Calculated properties

Within DFT-HSE06, Ti2SnC MAX phase (space group P63/mmc) is found to have an elastic modulus C33 of 287 GPa, an elastic modulus C44 of 103 GPa and an elastic modulus C66 of 98.9 GPa.
Within DFT-r2SCAN, tetragonal ordered AlAs0.4Sb0.6 (space group I-4m2) is found to have a crystal density of 4.043 g/cc, an average nearest-neighbor distance of 2.576 Å, a cell parameter a of 4.233 Å, a lattice parameter c of 29.80 Å and a mean Al-site bond distance (CN = 4) of 2.590 Å.
Within DFT-r2SCAN, cubic Co1 Fr3 H6 (space group Fm-3m) is found to have a per-atom electron population of the occupied Co(3d) states of 7.9, a normalized first moment of the occupied Co 3d projected density of states about the VBM of -0.57 eV, a per-atom electron population of the occupied H(1s) states of 1.4 and a normalized first moment of the occupied H 1s projected density of states about the VBM of -2.47 eV.
Within MACE-MPA-0 (machine-learned potential), Zn3CdSSeTe2 (space group Cm) is found to have a Hill-averaged shear modulus GH of 19.90 GPa, an E_VRH of 52.43 GPa, a highest Γ-point phonon frequency of the simulation cell of 253.3 cm-1, an enthalpy of mixing ΔH_mix from the I-42m end members Cd4SSeTe2 and Zn4SSeTe2 of 4.710 meV per atom, a Poisson's ratio from the Hill-averaged bulk and shear moduli of 0.317 and a longitudinal wave speed cL in a polycrystal of 3.805 km/s.
tetragonal Cu1 Ni3 (space group I4/mmm) was studied in DFT-r2SCAN, where its unscreened Drude ħω_p equals 5.57 eV, its minimum Drude plasma frequency over polarization directions equals 5.36 eV, its −ε1/ε2 at 633 nm equals 0.76, its solar-weighted absorptance of an optically thick sample equals 27 %, its VLT (10 nm film) equals 25 % and its mean interband ε″ (800–2500 nm) equals 43.
Within r2SCAN+rVV10 shifted to the HSE06 gap, CuMgScTe3 (space group P21/m) is found to have a RI at 589 nm (39° from the c axis) of 3.72, a n (E ∥ b, λ = 589 nm) of 4.03 and a refractive index n at 50° from [100] (λ = 589 nm) of 4.41.
Within PET-OMat-S (machine-learned potential), triclinic Cr1 Rh1 Ta2 V2 (space group P-1) is found to have a bulk modulus K of 208 GPa.
orthorhombic As1 Co1 H1 O5 Sr1 (space group P2_12_12_1) was studied in DFT-HSE06, where its calculated Eg^dir equals 4.13 eV.